First-principles data

When magnesium telluride (R3m) is calculated with SevenNet-l3i5 (machine-learned potential), the unit cell volume (hexagonal axes, Z = 12) is 829.9 Å³.

When MgCdSc8Zr2 (I4/mmm) is calculated with vdW-DF2, the unit cell volume is 582.9 Å³ and the number of formula units Z is 2.

When In2ScAg3Se6 (C2/m) is calculated with GGA-PBEsol, the unit cell volume (24 atoms) is 642.7 Å³ and the volume per atom is 26.78 Å³.

When GeSnSe4 (Imma) is calculated with GGA-PBEsol, the unit cell volume is 603.6 Å³ and the number of formula units Z is 4.

We ran r²SCANh on lithium vanadium disulfide (P-3m1) and found that its unit cell volume (Z = 1) is 63.92 Å³.

We ran GGA-PBEsol on VNb (Cmmm) and found that its unit cell volume (4 atoms) is 61.23 Å³.

We ran GGA-PBEsol on dinickel germanide (P2_1/m) and found that its unit cell volume is 70.56 Å³ and its number of atoms in the cell is 6.

We ran r²SCANh+SOC on AlBiO3 (Cm) and found that its unit cell volume is 118.7 Å³ and its number of atoms in the cell is 10.

When Mo2Nb (P-3m1) is calculated with PET-OMat-S (machine-learned potential), the unit cell volume is 49.58 Å³ and the number of atoms in the cell is 3.

When GaZnRhMg (F-43m) is calculated with DFT-LDA, the unit cell volume is 225.2 Å³, the number of atoms in the cell is 16 and the volume per atom is 14.08 Å³.

When zinc-blende indium monoantimonide is calculated with GGA-PBEsol, the unit cell volume (Z = 4) is 276.2 Å³.

When Al4Cu3Co (P4/mmm) is calculated with r2SCAN meta-GGA, the unit cell volume (Z = 1) is 99.76 Å³.

We ran PET-OMat-S (machine-learned potential) on KFeO3 (Pm-3m) and found that its unit cell volume is 60.84 Å³ and its number of atoms in the cell is 5.

We ran PET-MAD-S 1.6+D3(BJ) (machine-learned potential) on Pt3S2Se4 (C2/m) (remark: doubtful: it relaxed to a cell whose proportions differ from the given one's by over 8%) and found that its unit cell volume is 364.7 Å³ and its number of atoms in the cell is 18.

When Cd5MgS3Se3 (P3m1) is calculated with GGA-PBE, the unit cell volume (12 atoms) is 329.2 Å³.

When ordered Ti0.25Zr0.75O2 (I4/mmm) is calculated with rigid-ion Morse (force field), the unit cell volume is 258.9 Å³, the number of atoms in the cell is 24 and the volume per atom is 10.79 Å³.

We ran r2SCAN meta-GGA on SnZnNb4C2 (P-6m2) and found that its unit cell volume is 121.5 Å³, its number of atoms in the cell is 8 and its volume per atom is 15.19 Å³.

When cadmium selenate (Cmcm) is calculated with r2SCAN meta-GGA, the unit cell volume is 343.7 Å³ and the number of atoms in the cell is 24.

We ran RPBE on rock-salt ZrN (Fm-3m) and found that its unit cell volume (Z = 4) is 98.20 Å³.

When MoW2S5Se (Cm) is calculated with r²SCAN+D3(BJ), the unit cell volume is 330.9 Å³ and the number of atoms in the cell is 18.

We ran HISS on ordered Mg0.2Cd0.4Hg0.4Te (I-4m2) and found that its unit cell volume (20 atoms) is 688.9 Å³.

We ran MACE-MPA-0 (machine-learned potential) on rutile-type iridium(IV) oxide and found that its unit cell volume is 66.66 Å³, its number of formula units Z is 2 and its volume per atom is 11.11 Å³.

When Cd3MnMg4S4Te4 (Cm) is calculated with HSE06 hybrid DFT, the unit cell volume (Z = 2) is 911.8 Å³ and the volume per atom is 28.49 Å³.

We ran vdW-DF-cx on W2IrPt (Cmmm) and found that its unit cell volume is 119.5 Å³ and its number of formula units Z is 2.